compound & space group & system & theory & result \\
\hline
ζ-Cu$_{10}$Sn$_{3}$ & P6$_{3}$/m, no. 176 & - & DFT (r2SCAN) & nearest-neighbour spacing d(Cu–Cu) 2.54 angstrom; d$_{NN}$(Cu–Sn) 2.64 angstrom \\
HgTe$_{0.262}$S$_{0.738}$ & P3$_{2}$21, no. 154 & random substitutional alloy & r2SCAN+rVV10 & enthalpy of formation -0.20 eV atom⁻¹ \\